Computed values

We ran DFT (r2SCAN) on CsRb2Ir3S6 (Cm, no. 8) (remark: doubtful) and found that its hole effective mass (harmonic mean over directions) is 0.961 m_e.

When Cd2AgGaTe4 (I-42m, no. 121) is calculated with DFT (r2SCAN), the hole effective mass (harmonic mean over directions) is 0.215 m_e, the arithmetic mean of the Voigt and Reuss shear moduli is 15.62 GPa, the E_VRH is 41.81 GPa, the second-order elastic constant C11 is 56.35 GPa and the second-order elastic constant C12 is 36.01 GPa.